Calculated properties

Sc2MnCo3 [P63/mmc] | rev-vdW-DF2 (remark: the magnetic order is undecided) | magnetic moment: 1.97 μB per formula unit
ZrCl3 [Pmmn] | r²SCAN+D4 | total magnetic moment: 0.00 μB/formula unit
WVTe4 [P-6m2] | r²SCAN+rVV10 (remark: another spin order may be lower) | total magnetic moment: 1.00 μB/formula unit
Na3LaI6 [R3] | r2SCAN | net magnetic moment: 0.00 μB/formula unit
TaCoAl2 [P4/mmm] | r2SCAN | total magnetic moment: 0.00 μB per formula unit
ZnGeN2 [Pmc2_1, #26] | HSE06 | magnetic moment per formula unit: 0.00 μB
FeNi2Sn7 [Fmm2, #42] | PBE (remark: another spin order may be lower) | total spin moment per formula unit: 1.05 μB
CsZnP [P6_3/mmc, #194] | PBE | net magnetic moment: 0.00 μB per formula unit
LiTiSCl3 [P-31m, #162] | rev-vdW-DF2 | net moment: 0.00 μB/formula unit
TlOsOCl4 [C2/m, #12] | r²SCAN+rVV10 | magnetic moment: 0.00 μB per formula unit
ZnNiO2 [Pmmm, #47] | optB88-vdW | net moment per formula unit: 0.00 μB
MnTcBr6 [Imm2, #44] | r²SCAN+U+rVV10 | magnetic moment: 0.00 μB/formula unit